DFT results

phonons at Γ and the response to a field (r²SCAN) predicts that rhombohedral Ca$_7$Ge$_2$Bi$_2$ [R$\bar{3}$m, No. 166] (temperature: 900, bands: hse06, carriers: holes, doping: 19) has a static dielectric constant ε$_s$ (AMSET input) of 15.2 and an effective polar-optical-phonon (POP) energy of 23 meV.

phonons at Γ and the response to a field (r²SCAN) gives monoclinic Na$_2$ZnO$_2$ [P2$_1$/c, No. 14] a static dielectric constant ε$_s$ (AMSET input) of 8.9 and an effective polar-optical-phonon (POP) energy of 53 meV.

phonons at Γ and the response to a field (r²SCAN) predicts that orthorhombic Y$_3$AlPo$_6$ [Cmc2$_1$, No. 36] (temperature: 900, bands: hse06, carriers: holes, doping: 19) has a static dielectric constant ε$_s$ (AMSET input) of 16.3 and an effective polar-optical-phonon (POP) energy of 19 meV.

phonons at Γ and the response to a field (r²SCAN+rVV10) predicts that cubic Ag$_3$TaTe$_4$ [P$\bar{4}$3m, No. 215] (temperature: 600, bands: hse06, carriers: electrons, doping: 19) has a static dielectric constant ε$_s$ (AMSET input) of 7.2 and an effective polar-optical-phonon (POP) energy of 13 meV.

phonons at Γ and the response to a field (r²SCAN) gives kesterite-type Cu$_2$ZnSiTe$_4$ (temperature: 600, bands: hse06, carriers: holes, doping: 19) a static dielectric constant ε$_s$ (AMSET input) of 12.5 and an effective polar-optical-phonon (POP) energy of 25 meV.

phonons at Γ and the response to a field (r²SCAN) gives orthorhombic BaCaSn [Pnma, No. 62] (temperature: 300, bands: hse06, carriers: electrons, doping: 19) a static dielectric constant ε$_s$ (AMSET input) of 26.0 and an effective polar-optical-phonon (POP) energy of 15 meV.

phonons at Γ and the response to a field (r²SCAN) predicts that LuSnSbO6 [P312] has a static dielectric constant ε$_s$ (AMSET input) of 11.8 and an effective polar-optical-phonon (POP) energy of 60 meV.

phonons at Γ and the response to a field (r²SCAN) gives rhombohedral ordered In$_{0.5}$Ga$_{1.5}$O$_3$ [R3, No. 146] (temperature: 900, bands: hse06, carriers: electrons, doping: 19) a static dielectric constant ε$_s$ (AMSET input) of 14.2 and an effective polar-optical-phonon (POP) energy of 76 meV.

phonons at Γ and the response to a field (r²SCAN) gives cubic ScNiAs [F$\bar{4}$3m, No. 216] (temperature: 300, bands: hse06, carriers: holes, doping: 19) a static dielectric constant ε$_s$ (AMSET input) of 19.6 and an effective polar-optical-phonon (POP) energy of 34 meV.